Simulation summary

With GGA-PBE, we obtain for orthorhombic ordered Cd0.25Zn0.75Se [Amm2] a unit cell volume (16 atoms) of 399.9 Å³.
With r²SCAN, we obtain for orthorhombic ZrFeGe2 [Pbam] a unit cell volume (48 atoms) of 762.2 Å³.
Calculations on hexagonal strontium chromate [P6_222] with r2SCAN+U yield a unit cell volume (Z = 3) of 330.7 Å³ and a volume per atom of 18.37 Å³.
With r²SCAN, we obtain for orthorhombic AgZn6Ga5 [Pmmm] a unit cell volume of 199.9 Å³, a number of formula units Z of 1 and a volume per atom of 16.66 Å³.
Calculations on tetragonal Sc2HfGa5 [I4mm] with r²SCAN yield a unit cell volume of 285.9 Å³ and a number of atoms in the cell of 16.
With r²SCAN, we obtain for orthorhombic V2RuSi [Pma2] a unit cell volume of 204.0 Å³ and a number of formula units Z of 4.
With GGA-PBEsol, we obtain for orthorhombic GaAlBSb3 [Imm2] a unit cell volume (12 atoms) of 300.0 Å³ and a volume per atom of 25.00 Å³.
With r²SCAN, we obtain for rhombohedral Y3CoNi8 [R-3m] a unit cell volume (hexagonal axes) of 509.8 Å³, a number of atoms in the cell of 36 and a volume per atom of 14.16 Å³.
Calculations on orthorhombic InAl3As4 [Fmm2] with HSE yield a unit cell volume of 770.6 Å³ and a number of formula units Z of 4.
Calculations on Ag3Pd3Sn2 [P-6m2] with MACE-MPA-0 (machine-learned potential) yield a unit cell volume (8 atoms) of 142.5 Å³.
Calculations on tetragonal Ba5As3O [I4/mcm] with r²SCAN yield a unit cell volume of 1186 Å³ and a number of atoms in the cell of 36.
Calculations on orthorhombic Zn2Hg2SSe2Te [Amm2] with HSE yield a unit cell volume of 427.9 Å³ and a number of formula units Z of 2.
Calculations on KCuHf2Se5 [Cmcm] with r²SCAN yield a unit cell volume (36 atoms) of 927.0 Å³.
Calculations on tetragonal Y2Pd12BiSb [I4/mmm] with SevenNet-0 (machine-learned potential) yield a unit cell volume of 564.2 Å³, a number of atoms in the cell of 32 and a volume per atom of 17.63 Å³.
With r²SCAN, we obtain for tetragonal Ti4Mn5Al [P4/mmm] a unit cell volume (Z = 1) of 138.9 Å³.
With HSE, we obtain for orthorhombic FeCo4Pt6Ni [Pmm2] (remark: doubtful: the cell isn't fully relaxed) a unit cell volume of 169.3 Å³ and a number of formula units Z of 1.
Calculations on cubic CaYCdAg [F-43m] with HSE yield a unit cell volume (Z = 4) of 416.4 Å³.
With r2SCAN+D3(BJ)-ATM, we obtain for cubic KAg3HfSe4 [P-43m] a unit cell volume (9 atoms) of 267.0 Å³ and a volume per atom of 29.66 Å³.
With r²SCAN, we obtain for monoclinic HfZrCoSi2 [C2/m] a unit cell volume of 312.7 Å³ and a number of formula units Z of 4.
Calculations on AlGa3P4 [Amm2] with MACE-MPA-0 (machine-learned potential) yield a unit cell volume (16 atoms) of 349.6 Å³.
With PET-OMAD-S+D3(BJ) (machine-learned potential), we obtain for SiWO5 [I4mm] a unit cell volume (Z = 2) of 205.0 Å³ and a volume per atom of 14.64 Å³.
With PET-OMat-S (machine-learned potential), we obtain for tetragonal ScAgV2O6 [I-42m] a unit cell volume (Z = 2) of 219.2 Å³.
Calculations on Zr2AgIn [Pmm2] with PET-MAD-S 1.6 (machine-learned potential) yield a unit cell volume of 83.36 Å³ and a number of formula units Z of 1.
With MS2, we obtain for orthorhombic bismuth zinc oxyborate [Pba2] a unit cell volume of 578.9 Å³ and a number of atoms in the cell of 48.